DFT results

formula	space group	measured	theory	remark	E_form [eV atom⁻¹]
glycine sodium nitrate (Na(C₂H₅O₂N)(NO₃))	Cc	-	DFT (r2SCAN)	-	-0.74
C₈H₈BF₂LiN₂O₄	P2₁/m	-	r2SCAN+rVV10	-	-0.80
C₁₀H₈Cl₂N₂OPb	C2	-	r2SCAN+rVV10	-	-0.18
ordered HfCuSn₀.₅Si₀.₅P	P4̄m2	-	DFT-PBEsol	-	-0.59
CaTiGe₂O₇	C2	-	LAK	doubtful: it includes the strain energy of another functional's geometry	-2.60
V₂CTe	P6₃/mmc	-	DFT-PBEsol	-	-0.35
Be₄SiN₄	P6₃mc	-	DFT (r2SCAN)	-	-1.18
La2Nb2N5	C2/m	-	DFT (r2SCAN)	-	-1.44
CsLaIn2I6	R3	-	optPBE-vdW	doubtful: it includes the strain energy of another functional's geometry	-1.43
Ba4ZrTi3O12	R3m	-	hybrid DFT (HSE06)	-	-3.28
Cd₂YSbO₆	R3	-	DFT (LDA)	-	-2.21
LaCeBr4	P2/m	-	r2SCAN+rVV10	-	-1.93
lead(II) iodide (PbI₂)	Fm3̄m	PbI2 (trigonal, P-3m1): formation enthalpy = -175.5 kJ/mol (298 K)	DFT (r2SCAN)	-	-0.64
TaNbVW	F-43m	-	hybrid DFT (HSE06)	-	0.02
ZrTa₂N	P4/nmm	-	DFT (r2SCAN)	-	-0.94
SrAcON	P4/mmm	-	DFT (r2SCAN)	-	-2.10
BaSnS₂	P2₁/c	-	r2SCAN+rVV10	-	-1.53
RbBiClF₃	C2/m	-	DFT (r2SCAN)	-	-2.46
MnRh₂Cd₄	P4/mmm	-	BEEF-vdW	-	0.01
TaP	I41md	-	DFT (r2SCAN)	-	-1.03
Hf5Sb	C2/m	-	DFT (r2SCAN)	-	-0.22
ScPtPdIn	F4̄3m	-	hybrid DFT (HSE06)	-	-1.10
LaAgIn₅	P4/mmm	-	PET-OMAD-S (machine-learned potential)	-	-0.28
BaSI	C2/m	-	DFT (r2SCAN)	-	-1.95
AgZnCl₃	Cmc2₁	-	DFT (LDA)	doubtful: it includes the strain energy of another functional's geometry	-0.94
YZrNO₂	I2₁2₁2₁	-	SCAN+rVV10	doubtful: it includes the strain energy of another functional's geometry	-3.15
LuZnSn₂	P4/nmm	-	DFT (r2SCAN)	-	-0.39
Pb₃SnSe₃Te	Amm2	-	WC	-	-0.52
Mg3ZnO4	Pmmm	-	DFT (r2SCAN)	-	-2.62
Sr₂SBr₂	R3̄m	-	optB86b-vdW	-	-2.38
Li₃TlMg₄F₁₂	Im3̄	-	DFT (r2SCAN)	-	-3.39
HfIr2Zn	P4/mmm	-	PET-MAD-S 1.6 (machine-learned potential)	-	-0.75